Calculated properties

Task: estimate the PBE result for TaBiO4 (No. 65).
Answer: unit-cell volume (Z = 2) 174.1 Å³

Task: estimate the PBEsol result for Mg4Sr4SiGe3 (No. 6).
Answer: unit-cell volume 300.0 Å³ and number of atoms in the cell 12

Task: estimate the r²SCAN+rVV10 result for YLuBr3 (No. 12).
Answer: unit cell volume (Z = 4) 580.2 Å³

Q: What does SevenNet-0 (machine-learned potential) give for NiMn2O3 (No. 164)?
A: The unit cell volume (Z = 1) is 64.36 Å³.

Task: estimate the GAM result for Pd5Cu3 (P4/mmm).
Answer: volume of the unit cell (8 atoms) 118.5 Å³

Task: estimate the MACE-MPA-0 (machine-learned potential) result for Cu2TlTe2 (I4/mmm).
Answer: unit cell volume 256.3 Å³ and number of formula units Z 2

Q: What does r²SCAN give for AlRe2V (No. 225)?
A: The cell volume is 222.9 Å³ and the number of formula units Z is 4.

Q: What does r²SCAN+rVV10 give for AgSrTeF (No. 129)?
A: The unit cell volume (Z = 2) is 178.1 Å³.